We ran r2SCAN with HSE06 band edges on Sr/GaP(100) (remark: this method failed a lab check: a barrier's change between two contacts on one III–V crystal; this method failed a lab check: a barrier's change between two nitrides or other such compounds on Si or Ge) and found that its Schottky barrier to the conduction band is 1.34 eV and its Schottky barrier to the valence band is 0.90 eV.

When Zn(0001)/SrO-terminated cubic perovskite-type SrTiO₃(001) is calculated with r2SCAN+rVV10 with HSE06 band edges, the Schottky barrier to the conduction band is 0.72 eV.

When S in place of N at the interface of HfN(111) on GaN(0001) (2.85×10¹⁴ per cm²) is calculated with hybrid DFT (HSE06) (remark: the cell has a built-in field; a lone dopant may differ; an idealized interface; the same calculation in r2SCAN failed its lab check on Si and Ge), the barrier height for electrons (Φ_B,n) is 0.53 eV and the p-type Schottky barrier height is 2.67 eV.

We ran r2SCAN with HSE06 band edges on V2AlC on Si(111) (remark: this method failed its lab check) and found that its Schottky barrier to the conduction band is 0.48 eV and its Schottky barrier to the valence band is 0.64 eV.

We ran r2SCAN+rVV10 with HSE06 band edges on SrTe(100) [Fm3̄m] contacted by Hf₂S(101̄2) [P6₃/mmc] (remark: this method failed a lab check: a barrier's change between two metals on one substrate) and found that its Schottky barrier to the conduction band is 0.0524 eV and its Schottky barrier to the valence band is 2.15 eV.